formula & space group & theory & remark & Pockels tensor component r32 [pm/V] & Pockels tensor component r43 [pm/V] & Pockels tensor component r22 [pm/V] & Pockels tensor component r41 [pm/V] & Pockels tensor component r52 [pm/V] & Pockels tensor component r61 [pm/V] \\
\hline
Bi14O16(SeO4)5 & C2 & r2SCAN & signs depend on the cell's orientation & 1.61 & 1.03 & 0.72 & 0.71 & 0.48 & -0.38 \\